First-principles data

Crystal & Space group & System & Method & Remark & Result \\
\hline
ordered Hf₀.₅Zr₀.₅O₂ & Pc & H–Ga complex (Hᵢ–Ga_Hf), an ordered alloy & HSE06 & - & pairing energy for Fermi level in the middle of the gap (positive = bound) 0.59 eV; pairing energy for neutral pair from neutral constituents (positive = bound) 4.99 eV \\
Gd6AmO12 & R-3 & - & r2SCAN & - & average volume of gadolinium atoms by Bader partitioning 14.7 Å³; average volume of americium atoms by Bader partitioning 14.1 Å³; average volume of oxygen atoms by Bader partitioning 14.5 Å³ \\
Al3BP3As & Pmm2 & - & HSE06 & - & computed band-gap energy 1.42 eV \\
ZrIrPtAu & Pmmm & - & PBEsol & - & wavenumber of the lowest-lying optical phonon at the Brillouin zone centre (negative if imaginary) 110.5 cm^-1 \\
NdCrOSe₂ & C2/m & - & r2SCAN & - & mean Bader charge on neodymium atoms 2.05 e; mean Bader charge on chromium atoms 1.36 e; mean Bader charge on oxygen atoms -1.36 e; mean Bader charge on selenium atoms -1.03 e \\
wurtzite ZnTe & P63mc & interstitial Zn & r²SCAN+rVV10 with HSE06 band edges & - & emission FWHM at 300 K for electron capture in charge state +1 0.22 eV \\
Ta₂NiRuSn₂ & I-42d & at 300 K & r2SCAN & - & median heat-carrier MFP 95 nm; median speed of heat-carrying phonons 2.6 km s⁻¹; median lifetime of heat-carrying phonons 29 ps \\
Ag2ZnScF7 & Imm2 & - & r2SCAN & signs depend on the cell's orientation & second-order nonlinear coefficient d32 0.13 pm/V; second-order nonlinear coefficient d33 0.13 pm/V; second-order nonlinear coefficient d31 0.10 pm/V \\